Calculated properties

Q: What does r2SCAN meta-GGA give for Ti8FeCoRh2 intermetallic (#139)?
A: The conventional cell volume (24 atoms) is 352.2 Å³.